Calculated properties

We ran r2SCAN+rVV10 on CdCON₂H₄Cl₂ [P1̄, #2] and found that its calculated least direct gap slope with log volume is -0.87 eV and its hydrostatic bulk modulus is 16.1 GPa. When the interface of PbHf₀.₇₅Zr₀.₂₅O₃ with PbSn₀.₂₅Hf₀.₇₅O₃ on BiScO₃(001) is calculated with a dielectric-dependent hybrid+SOC, the hole barrier from the first layer into the second is 0.087 eV, the calculated first layer's gap is 2.939 eV and the calculated second layer's gap is 3.091 eV. We ran HSE06 on 6H-rubidium magnesium chloride and found that its calculated least direct gap is 6.34 eV. We ran r2SCAN+rVV10 on the hafnium tin telluride HfSnTe₃ [Pnma, #62] and found that its nearest neighbours (Hf–Te) is 2.87 Å and its nearest neighbours (Sn–Te) is 2.92 Å. When Ba₂ZnSbAs [P2₁/m, #11] is calculated with r2SCAN+rVV10 shifted to the HSE06 gap, the calculated onset above band gap is 0.50 eV, the onset of direct absorption at 10 per μm is 1.69 eV, the direct absorption at 589 nm is 26 per μm and the efficiency of an ideal solar cell 0.5 μm thick by direct absorption is 18.4 %. We ran r2SCAN+SOC on Cu₄GeS₄ [P2₁/c, #14] and found that its valence spin splitting is 0.00 meV, its valence spin splitting coefficient α is 0.00 eV Å, its conduction spin splitting is 0.00 meV and its conduction spin splitting coefficient α is 0.00 eV Å. We ran r2SCAN+rVV10 on ordered FrI₀.₅Cl₀.₅ [R3̄m, #166] and found that its mean Bader charge (Fr) is 0.84 e, its mean Bader charge (I) is -0.81 e and its mean Bader charge (Cl) is -0.87 e. We ran r²SCAN on BaZn(SeO₃)₂ [P2₁/c, #14] and found that its electrons per atom (filled shells, Ba 5p) is 6.0, its band centre from the valence band top (filled shells, Ba 5p) is -10.17 eV, its electrons per atom (filled shells, Zn 3d) is 9.9, its band centre from the valence band top (filled shells, Zn 3d) is -4.32 eV, its electrons per atom (filled shells, Se 4p) is 2.2 and its band centre from the valence band top (filled shells, Se 4p) is -4.65 eV. When the cesium strontium vanadium selenide CsSrVSe₄ [P2₁/m, #11] is calculated with HSE06, the calculated band gap is 1.86 eV. We ran r²SCAN on the sodium silver palladium chloride Na₂AgPdCl₆ [P1, #1] and found that its electrons per atom (filled shells, Ag 4d) is 9.8, its band centre from the valence band top (filled shells, Ag 4d) is -2.81 eV, its electrons per atom (filled shells, Pd 4d) is 8.5, its band centre from the valence band top (filled shells, Pd 4d) is -3.23 eV, its electrons per atom (filled shells, Cl 3p) is 5.5 and its band centre from the valence band top (filled shells, Cl 3p) is -2.90 eV. When interstitial Se in SiAs4Se8 [F-43m] (in the growth that favours it most) is calculated with r2SCAN+rVV10 with HSE06 band edges, the formation energy with Fermi level at valence band top (charge +4) is 1.04 eV, the formation energy with Fermi level at valence band top (charge +3) is 1.01 eV, the formation energy with Fermi level at valence band top (charge +2) is 0.83 eV, the formation energy with Fermi level at valence band top (charge +1) is 1.47 eV, the formation energy with Fermi level at valence band top (charge 0) is 1.67 eV and the formation energy with Fermi level at valence band top (charge -2) is 3.78 eV. When ErAsSe [Pnma, #62] is calculated with r²SCAN, the rms displacement at 298 K (Er, a) is 0.083 Å, the rms displacement at 298 K (Er, b) is 0.072 Å, the rms displacement at 298 K (Er, c) is 0.072 Å, the rms displacement at 298 K (As, a) is 0.084 Å, the rms displacement at 298 K (As, b) is 0.082 Å and the rms displacement at 298 K (As, c) is 0.079 Å. When the strontium magnesium tin germanide Sr₂Mg₄Sn₃Ge [P4̄m2, #115] is calculated with r²SCAN, the mean interband ε2 from 800 to 2500 nm is 8.0. When the lanthanum zirconium sulfide La₂ZrS₅ [Pnma, #62] is calculated with r²SCAN (remark: without LO-TO splitting), the highest zone-center phonon is 331 cm⁻¹. When Hf6Pt7Al16 [Fm-3m] is calculated with r²SCAN, the colour CIELAB (L*) is 73, the colour CIELAB (a*) is 2, the colour CIELAB (b*) is -7 and the colour CIELAB (C*) is 7. When Cd₂FeGeO₄ [P1, #1] is calculated with r2SCAN+U (remark: without LO-TO splitting), the highest zone-center phonon is 723 cm⁻¹. When Ag₃SeO₃F₃ [R3, #146] is calculated with r²SCAN, the mean phonon frequency (Ag) is 80 cm-1, the mean phonon frequency (Se) is 283 cm-1, the mean phonon frequency (O) is 399 cm-1 and the mean phonon frequency (F) is 226 cm-1. When the thorium arsenide Th₃As₄ [I4̄3d, #220] (600 K) is calculated with r2SCAN+rVV10, the median free path (heat carriers) is 15 nm, the median speed (heat carriers) is 2.1 km/s and the median lifetime (heat carriers) is 7.6 ps. We ran r²SCAN on the bismuth platinum oxide Bi₃Pt₃O₁₁ [Pn3̄, #201] and found that its elastic constant (C11) is 265 GPa, its elastic constant (C12) is 109 GPa and its elastic constant (C44) is 56.4 GPa. We ran r2SCAN+rVV10 on the bismuth aluminum selenide BiAlSe [P2₁/m, #11] (600 K) and found that its lattice thermal conductivity (a) is 0.38 W/(m K), its lattice thermal conductivity (b) is 2.9 W/(m K) and its lattice thermal conductivity (c) is 0.98 W/(m K). When the (210) surface of Cs2SrMgF6 [Pm-3m] is calculated with r2SCAN+rVV10, the surface energy is 0.58 J/m². We ran r²SCAN on PaTi4S8 [R-3m] and found that its magnetic moment is 0.08 μB per atom. We ran PBEsol on the (001) face of cobalt beryllium oxide CoBe₃O [P4̄m2, #115] (spin-restricted) and found that its surface energy is 1.85 J/m². We ran r2SCAN+D4 on Li₂AuBi intermetallic [Pnma, #62] and found that its density is 9.19 g/cm³, its energy above competing phases is -10 meV/atom and its states at Fermi level is 0.07 per eV per atom.